First-principles data

Holes in the valence band of trigonal ZnAgYF6 in P-31c was studied in r2SCAN + SOC (remark: The holes are so heavy that they may hop rather than move in bands, which the calculation assumes), where its thermopower at 300 K for a doping level of 1e+18 cm⁻³ equals 811 uV/K, its thermopower at 300 K for a doping level of 1e+19 cm⁻³ equals 613 uV/K, its thermopower at 300 K for a doping level of 1e+20 cm⁻³ equals 414 uV/K and its thermopower at 300 K for a doping level of 1e+21 cm⁻³ equals 214 uV/K.
Within r2SCAN + SOC, holes in Na2TiF6 in P321 (remark: The holes are so heavy that they may hop rather than move in bands, which the calculation assumes) is found to have a thermopower at 300 K for a doping level of 1e+18 cm⁻³ of 846 uV/K, a thermopower at 300 K for a doping level of 1e+19 cm⁻³ of 648 uV/K, a thermopower at 300 K for a doping level of 1e+20 cm⁻³ of 449 uV/K and a thermopower at 300 K for a doping level of 1e+21 cm⁻³ of 250 uV/K.
Within r2SCAN + SOC, holes in Ca2Hf7O16 in R-3 is found to have a thermopower at 300 K for a doping level of 1e+18 cm⁻³ of 672 uV/K, a thermopower at 300 K for a doping level of 1e+19 cm⁻³ of 474 uV/K, a thermopower at 300 K for a doping level of 1e+20 cm⁻³ of 276 uV/K and a thermopower at 300 K for a doping level of 1e+21 cm⁻³ of 87 uV/K.
Electrons in the conduction band of trigonal ordered Mg0.5Hg0.5S in P3m1 was studied in r2SCAN + SOC, where its thermopower at 300 K for a doping level of 1e+18 cm⁻³ equals -259 uV/K, its thermopower at 300 K for a doping level of 1e+19 cm⁻³ equals -98 uV/K and its thermopower at 300 K for a doping level of 1e+20 cm⁻³ equals -27 uV/K.
Within r2SCAN + SOC, holes in the valence band of tetragonal magnesium cobalt hydride (remark: The undoped crystal's own electrons and holes change the coefficient by 10 μV/K or more up to 10¹⁹ per cm³ at 600 K and up to 10²⁰ at 900 K, and the second set's often at heavier doping and lower temperature too. Those values, of which some even have their sign reversed, hang on the gap, and on giving electrons and holes the same relaxation time. r2SCAN usually makes a gap too narrow. HSE06 gives these bands a gap of 1.32 eV) is found to have a thermopower at 300 K for a doping level of 1e+18 cm⁻³ of 607 uV/K, a thermopower at 300 K for a doping level of 1e+19 cm⁻³ of 414 uV/K, a thermopower at 300 K for a doping level of 1e+20 cm⁻³ of 220 uV/K and a thermopower at 300 K for a doping level of 1e+21 cm⁻³ of 64 uV/K.
Within HSE06 + SOC, electrons in LuBiO4 in P21/c is found to have a thermopower at 300 K for a doping level of 1e+18 cm⁻³ of -369 uV/K, a thermopower at 300 K for a doping level of 1e+19 cm⁻³ of -183 uV/K and a thermopower at 300 K for a doping level of 1e+20 cm⁻³ of -56 uV/K.
Within r2SCAN + SOC, electrons in the conduction band of rhombohedral ordered Zr0.75Ti0.25S2 in R-3m (remark: The undoped crystal's own electrons and holes change the coefficient by 10 μV/K or more up to 10¹⁸ per cm³ at 600 K and up to 10¹⁹ at 900 K, and the second set's often at heavier doping and lower temperature too. Those values hang on the gap, and on giving electrons and holes the same relaxation time. r2SCAN usually makes a gap too narrow. HSE06 gives these bands a gap of 1.28 eV) is found to have a thermopower at 300 K for a doping level of 1e+18 cm⁻³ of -481 uV/K, a thermopower at 300 K for a doping level of 1e+19 cm⁻³ of -291 uV/K, a thermopower at 300 K for a doping level of 1e+20 cm⁻³ of -155 uV/K and a thermopower at 300 K for a doping level of 1e+21 cm⁻³ of -65 uV/K.
Within HSE06 + SOC, electrons in the conduction band of orthorhombic TaAgS3 in Cmcm is found to have a thermopower at 300 K for a doping level of 1e+18 cm⁻³ of -398 uV/K, a thermopower at 300 K for a doping level of 1e+19 cm⁻³ of -208 uV/K, a thermopower at 300 K for a doping level of 1e+20 cm⁻³ of -68 uV/K and a thermopower at 300 K for a doping level of 1e+21 cm⁻³ of -28 uV/K.
Within HSE06 + SOC, holes in the valence band of rhombohedral AuRbF6 in R-3 (remark: The holes are so heavy that they may hop rather than move in bands, which the calculation assumes) is found to have a thermopower at 300 K for a doping level of 1e+18 cm⁻³ of 849 uV/K, a thermopower at 300 K for a doping level of 1e+19 cm⁻³ of 650 uV/K, a thermopower at 300 K for a doping level of 1e+20 cm⁻³ of 452 uV/K and a thermopower at 300 K for a doping level of 1e+21 cm⁻³ of 251 uV/K.
Within r2SCAN + SOC, electrons in the conduction band of hexagonal sodium diselenide (Na2Se2) in P63/mmc (remark: The undoped crystal's own electrons and holes change the coefficient by 10 μV/K or more up to 10¹⁸ per cm³ at 900 K, and the second set's often at heavier doping and lower temperature too. Those values hang on the gap, and on giving electrons and holes the same relaxation time. r2SCAN usually makes a gap too narrow. HSE06 gives these bands a gap of 1.27 eV) is found to have a thermopower at 300 K for a doping level of 1e+18 cm⁻³ of -358 uV/K, a thermopower at 300 K for a doping level of 1e+19 cm⁻³ of -173 uV/K and a thermopower at 300 K for a doping level of 1e+20 cm⁻³ of -58 uV/K.
Electrons in the conduction band of orthorhombic ordered Sr0.5Ca1.5Si in Pmc21 was studied in r2SCAN + SOC (remark: The undoped crystal's own electrons and holes change the coefficient by 10 μV/K or more up to 10¹⁹ per cm³ at 900 K, and the second set's often at heavier doping and lower temperature too. Those values hang on the gap, and on giving electrons and holes the same relaxation time. r2SCAN usually makes a gap too narrow. HSE06 gives these bands a gap of 0.81 eV), where its thermopower at 300 K for a doping level of 1e+18 cm⁻³ equals -364 uV/K, its thermopower at 300 K for a doping level of 1e+19 cm⁻³ equals -178 uV/K, its thermopower at 300 K for a doping level of 1e+20 cm⁻³ equals -60 uV/K and its thermopower at 300 K for a doping level of 1e+21 cm⁻³ equals -42 uV/K.
Holes in the valence band of orthorhombic caesium lithium sulphate (CsLiSO4) in Pnma was studied in r2SCAN + SOC, where its thermopower at 300 K for a doping level of 1e+18 cm⁻³ equals 718 uV/K, its thermopower at 300 K for a doping level of 1e+19 cm⁻³ equals 519 uV/K, its thermopower at 300 K for a doping level of 1e+20 cm⁻³ equals 322 uV/K and its thermopower at 300 K for a doping level of 1e+21 cm⁻³ equals 137 uV/K.